Computed values

cubic strontium titanate in Pm-3m, #221, vacancy on the Sr sublattice (V_Sr); HSE06 (remark: The perfect crystal gains by a distortion that a defect or a carrier set off in the larger supercell, so it is probably unstable at 0 K, and these numbers are for the undistorted form); (2+/1+) CTL above the VBM: 0.55 eV; (2+/1+) CTL below the CBM: 2.79 eV; (1+/2−) CTL above the VBM: 0.56 eV; (1+/2−) CTL below the CBM: 2.77 eV